First-principles data

According to DFT (r2SCAN), LiBe4Zn [F-43m] has a unit-cell volume of 231.4 Å³ and a number of formula units Z of 4.

At the optB86b-vdW level, orthorhombic SrH2 shows a conventional cell volume (12 atoms) of 175.0 Å³.

According to SevenNet-l3i5 (machine-learned potential), TaO2H [P4/mmm, #123] has a volume of the conventional unit cell of 61.66 Å³ and a number of formula units Z of 1.

According to CHGNet 0.3.0 (machine-learned potential), In2GaAl2As5 [R3m] has a unit cell volume (hexagonal axes) of 774.5 Å³ and a number of atoms in the cell of 30.

At the vdW-DF2 level, SrAgIn [P-62m, #189] shows a unit-cell volume of 276.0 Å³, a number of formula units Z of 3 and a volume per atom of 30.67 Å³.

According to SevenNet-l3i5 (machine-learned potential), Mo [Im-3m, #229] has a volume of the conventional unit cell of 31.90 Å³ and a number of atoms in the cell of 2.

According to DFT-PBE, NbRuRhGa [P4mm, #99] has a unit-cell volume of 59.91 Å³ and a number of formula units Z of 1.

At the DFT (r2SCAN) level, LiSr3Ca2YMg11N12 [Cm, #8] shows a unit cell volume of 811.8 Å³, a number of formula units Z of 2 and a volume per atom of 13.53 Å³.

According to MACE-MPA-0 (machine-learned potential), HfZr3Se8 [P4/mmm, #123] has a unit cell volume of 284.7 Å³ and a number of formula units Z of 1.

At the DFT (r2SCAN) level, LaMn2Ni3 [Cmmm] shows a cell volume of 188.0 Å³ and a number of atoms in the cell of 12.

At the hybrid DFT (HSE06) level, TiSnO4 [I41md] shows a cell volume V (Z = 4) of 268.1 Å³ and a volume per atom of 11.17 Å³.

According to TM, MoAgNi2 [I4/mmm, #139] has a volume of the unit cell of 104.9 Å³ and a number of atoms in the cell of 8.

At the DFT-PBEsol level, In2Ga5 [R-3m, #166] shows a cell volume (hexagonal axes, Z = 3) of 434.4 Å³.

At the PBEsol+D3 level, InAl5Sb6 [P31m, #157] shows a volume of the unit cell (12 atoms) of 359.7 Å³.

According to DFT (r2SCAN), MgGeAs2 [I-42d] has a volume of the unit cell of 394.6 Å³, a number of formula units Z of 4 and a volume per atom of 24.66 Å³.

According to SOGGA, Ga4BiAs3 [P-43m, #215] has a cell volume V (Z = 1) of 195.7 Å³.

According to DFT (r2SCAN), LaBi3Te6 [R3m] has a unit-cell volume (hexagonal axes) of 1121 Å³ and a number of formula units Z of 3.

According to DFT (LDA), MgSbF5 [P21/c, #14] has a cell volume of 365.6 Å³, a number of atoms in the cell of 28 and a volume per atom of 13.06 Å³.

At the DFT (r2SCAN) level, ZnTlGaO4 [R3m, #160] shows a volume of the unit cell (hexagonal axes, 21 atoms) of 256.6 Å³.

According to MACE-MPA-0 (machine-learned potential), fergusonite YTaO4 [C2/c, #15] has a unit cell volume (24 atoms) of 303.9 Å³ and a volume per atom of 12.66 Å³.

According to DFT-PBE, TiGe [F-43m, #216] has a volume of the unit cell of 199.8 Å³ and a number of atoms in the cell of 8.

At the GFN1-xTB (tight binding) level, rock-salt GaN [Fm-3m, #225] shows a conventional cell volume (Z = 4) of 88.07 Å³.

At the DFT (r2SCAN) level, NdZn11 [I41/amd] shows a volume of the conventional unit cell (48 atoms) of 744.0 Å³.

At the WC level, Ga5AlN6 [P3m1] shows a unit-cell volume (Z = 1) of 136.6 Å³.

At the DFT (r2SCAN) level, Nd2ScRhO6 [P21/c, #14] shows a unit cell volume of 250.2 Å³, a number of atoms in the cell of 20 and a volume per atom of 12.51 Å³.

According to DFT (r2SCAN), NiGa2O4 [I4/mmm, #139] has a cell volume V of 145.7 Å³, a number of atoms in the cell of 14 and a volume per atom of 10.41 Å³.

According to DFT (r2SCAN), Re7Tc2 [R-3m, #166] has a volume of the unit cell (hexagonal axes) of 394.5 Å³ and a number of formula units Z of 3.

According to hybrid DFT (HSE06), ScAlO3 [Pmn21] has a conventional cell volume of 163.0 Å³ and a number of atoms in the cell of 10.

According to DFT (r2SCAN), Sc3CuGa2 [Cmcm] has a cell volume of 451.9 Å³, a number of atoms in the cell of 24 and a volume per atom of 18.83 Å³.

At the DFT (r2SCAN) level, MgInO2 [R-3m, #166] shows a unit cell volume (hexagonal axes) of 325.0 Å³ and a number of atoms in the cell of 24.

At the DFT (r2SCAN) level, NaPbP2Se6 [Pc] shows a unit cell volume of 518.2 Å³ and a number of formula units Z of 2.

According to HSEsol, MnPt2Ga [Fm-3m, #225] has a cell volume of 233.2 Å³ and a number of atoms in the cell of 16.